Calculated properties

With HSE06 hybrid DFT, we obtain for the (V_O–V_O) defect complex in hexagonal La2O3 [P-3m1] a binding energy Eb (positive if bound) for (V_O-V_O)^3+ formed from V_O^+ + V_O^2+ of -0.28 eV, a binding energy Eb (positive if bound) for (V_O-V_O)^2+ formed from V_O^+ + V_O^+ of -0.25 eV, a binding energy Eb (positive if bound) for (V_O-V_O)^+ formed from V_O^0 + V_O^+ of -0.02 eV and a binding energy Eb (positive if bound) for (V_O-V_O)^0 formed from V_O^0 + V_O^0 of -0.37 eV.
Calculations on ScI3O9 [R-3] with r2SCAN+rVV10 yield a Sc-site Vzz of 1.38 ×10²¹ V/m², an EFG asymmetry parameter η at the Sc site of 0.00, a magnitude of e²qQ/h at the Sc site of 7.32 MHz, a highest nuclear quadrupole resonance frequency of scandium of 1.57 MHz, an I-site Vzz of -58.3 ×10²¹ V/m² and an EFG asymmetry parameter η at the I site of 0.13.
With r2SCAN meta-GGA, we obtain for the (310) surface of cubic perovskite TiPbO3 a surface energy σ of 0.91 J/m^2.
Calculations on Ga2ZnSeS3 [P1] with r2SCAN meta-GGA yield an upper limit of the phonon spectrum of 387 cm⁻¹, a frequency of the highest longitudinal optical (LO) mode at the Γ point of 387 cm⁻¹, a DOS-weighted average phonon frequency ωav of 210 cm⁻¹, a θD (from mean phonon frequency) of 403 K, a largest phonon DOS gap of 29 cm⁻¹ and a zero-point vibrational energy (ZPVE) of 39.1 meV atom⁻¹.
With r2SCAN shifted to the HSE06 gap, we obtain for ordered LiGa0.5Al0.5S2 [I-4] a direct absorption edge (α = 1 μm⁻¹) of 4.76 eV, a calculated energy difference ΔE (absorption onset minus band gap) of 0.19 eV, a direct absorption edge (α = 10 μm⁻¹) of 5.04 eV, a direct-transition absorption coefficient α(589 nm) of 0.00 per μm and an ideal PCE at 0.5 μm absorber thickness (direct transitions only) of 0.0 %.
Calculations on NbSr2O3N [Cmcm] with r2SCAN meta-GGA yield a shear modulus G of 72.4 GPa, a modulus of elasticity in tension of 184 GPa, a lateral contraction ratio ν of 0.27, a crystallographic density Dx of 5.29 g cm⁻³, a B of 132 GPa and a universal elastic anisotropy index of 0.13.
With r2SCAN+rVV10, we obtain for NaCl(100) on top of CaP(10-10) an interfacial work of separation of 0.600 J/m^2, a minimum interfacial distance of 2.78 Å and an interfacial dipole shift of -0.903 eV.
Calculations on K2Cu(C2O4)2·4H2O [P21/c] with r2SCAN+U+rVV10 yield an atomic volume of 10.4 Å³/atom.
Calculations on IrNiO4 [Cmmm] with r2SCAN meta-GGA yield an AFM–PM transition temperature TN of 357 K, a molecular-field ordering temperature of 506 K, a magnon band width of 363 meV and a spin-wave velocity vsw (maximum) of 54 km/s.
Calculations on RhRuYB2 [I-4m2] with r2SCAN meta-GGA yield an Y-site Vzz of -11.9 ×10²¹ V/m², an EFG asymmetry parameter η at the Y site of 0.00, a Ru-site Vzz of 11.7 ×10²¹ V/m², an EFG asymmetry parameter η at the Ru site of 0.00, a magnitude of e²qQ/h at the Ru site of 130 MHz and a highest nuclear quadrupole resonance frequency of ruthenium of 38.9 MHz.
With r2SCAN meta-GGA, we obtain for the 119Sn Mössbauer resonance in Sn4AuRh3Ba2 [P-4m2] a site-averaged isomer shift δIS (CaSnO3 or SnO2 reference) of 1.87 mm/s.
Calculations on Pd12ZrLa3 [P4/mmm] with r2SCAN meta-GGA yield a plasma energy ħω_p of 3.81 eV, a vF,rms of 6.71 ×10⁵ m/s, a ρ0 × λ of 24.5 ×10⁻¹⁶ Ω m², a minimum plasma frequency of 3.79 eV, a maximum plasma frequency of 3.84 eV and a resistivity–mean free path product along the best axis of 23.3 ×10⁻¹⁶ Ω m².
With PET-OMAD-S (machine-learned potential), we obtain for Au4MgCa2Sr [R-3m] an atomic volume of 22.5 Å³/atom.
With r2SCAN+U, we obtain for PuNa2RbI6 [R3] a Rb-site Vzz of 1.18 ×10²¹ V/m², an EFG asymmetry parameter η at the Rb site of 0.13, a magnitude of e²qQ/h at the Rb site of 3.80 MHz and a highest nuclear quadrupole resonance frequency of rubidium of 1.91 MHz.
With r2SCAN+rVV10, we obtain for NiBr2(0001) on top of BeTe(110) an interfacial work of separation of 0.18 J/m^2, a minimum interfacial distance of 3.82 Å and an interfacial dipole shift of 0.04 eV.
Calculations on electrons in Na2BaSi2O6 [P21] with r2SCAN + spin-orbit coupling yield a thermopower S with 1e+18 carriers/cm³ at 600 K of -484 μV K⁻¹, a thermopower S with 1e+19 carriers/cm³ at 600 K of -289 μV K⁻¹ and a thermopower S with 1e+20 carriers/cm³ at 600 K of -117 μV K⁻¹.
With r2SCAN meta-GGA, we obtain for the (100) surface of Rh4CoNiO8 [F-43m] (remark: may be polar) a surface energy σ of 1.69 J/m^2.
Calculations on the junction between Si0.96875Ge0.03125 and Si0.78125Ge0.21875, coherently strained to (110)-oriented Si with HSE06 + spin-orbit coupling yield a conduction band lineup (Si0.78125Ge0.21875 measured from Si0.96875Ge0.03125) of 0.049 eV, a valence band lineup (Si0.96875Ge0.03125 measured from Si0.78125Ge0.21875) of -0.205 eV, a calculated band gap of Si0.96875Ge0.03125 of 1.095 eV and a calculated band gap of Si0.78125Ge0.21875 of 0.938 eV.
Calculations on CoK3H6 [Pnma] with r2SCAN + spin-orbit coupling yield a valence-band spin splitting of 0.00 meV, a spin-splitting parameter α of the valence band of 0.00 eV Å, a conduction-band spin splitting of 0.00 meV and a spin-splitting coefficient αCB of 0.00 eV Å.
Calculations on ScY5P6 [C2/m] with r2SCAN meta-GGA yield an elastic tensor component C11 of 172 GPa, an elastic tensor component C12 of 44.6 GPa, an elastic tensor component C13 of 56.2 GPa, an elastic tensor component C22 of 173 GPa, an elastic tensor component C23 of 56.4 GPa and an elastic tensor component C33 of 161 GPa.
With r2SCAN+rVV10, we obtain for ZrGeSe3S [Cmc21] (at 600 kelvin) a frequency at 50% cumulative lattice thermal conductivity of 50 cm⁻¹ and a frequency at 90% cumulative lattice thermal conductivity of 107 cm⁻¹.
Calculations on LaTaRu2 [P4/mmm] with r2SCAN meta-GGA yield a ruthenium 4d occupation number per atom of 7.3 and a Ru 4d-band center vs. EF (occupied states) of -2.41 eV.
With r2SCAN+rVV10 shifted to the HSE06 gap, we obtain for K2Pb3Br8 [C2/m] a refractive index extrapolated to infinite wavelength of 1.94, an ε_inf of 3.75, a refractive index at a wavelength of 589 nm of 2.01, an optical birefringence (λ → ∞) of 0.013, an optical anisotropy Δn (589 nm) of 0.017 and a V-number of 18.
With r2SCAN+U, we obtain for Ti4Cr2Ba2O13 [C2/m] a net spin moment of 0.00 μB per atom.
Calculations on ZnVC [P-1] with r2SCAN meta-GGA yield a net spin moment of 0.00 μB per atom.
With DFT-LDA, we obtain for ordered IrPTe0.75S0.25 [R3] (biaxially strained by -1.5% in the (0001) plane) a calculated electronic band gap of 0.86 eV.
Calculations on FeIBr5 [C2/c] with r2SCAN+U+rVV10 yield a Fe spin moment magnitude (with SOC) of 3.82 μ_B.
With r2SCAN meta-GGA, we obtain for Zn7Nb6 [R-3m] a calculated electronic band gap of 0.00 eV.
Calculations on Nb2O2BrF5 [P-1] with rev-vdW-DF2 yield a calculated ΔE (lowest direct gap − fundamental gap, free-standing 1L) of 0.06 eV, a monolayer ionization potential of 8.26 eV, a vacuum-level shift from one side of a freestanding layer to the other of 0.23 eV, a calculated band gap shift of the free-standing single layer relative to the bulk of 0.35 eV and a total magnetic moment per area of an isolated single layer of 0 μB per nm².
With r2SCAN+rVV10, we obtain for BiMgSrF [P4/nmm] a magnitude of e²qQ/h at the Mg site of 0.122 MHz, a highest nuclear quadrupole resonance frequency of magnesium of 0.037 MHz, a Bi-site Vzz of 8.00 ×10²¹ V/m², an EFG asymmetry parameter η at the Bi site of 0.00, a magnitude of e²qQ/h at the Bi site of 81.6 MHz and a highest nuclear quadrupole resonance frequency of bismuth of 13.6 MHz.
With r2SCAN meta-GGA, we obtain for Sc2BaSi3O10 [P21/m] a r2SCAN-calculated gap in the absence of spin-orbit effects of 5.42 eV.
Calculations on Cu3PtNi [Imm2] with EAM (force field) yield a Hill-averaged shear modulus GH of 56.91 GPa, a Young's modulus (Voigt–Reuss–Hill average) of 152.3 GPa, a Poisson's ratio νH in the Hill approximation of 0.338, a polycrystalline longitudinal sound velocity of 4.307 km/s, a polycrystalline transverse sound velocity of 2.129 km/s and a θD from the mean sound velocity of 312.9 K.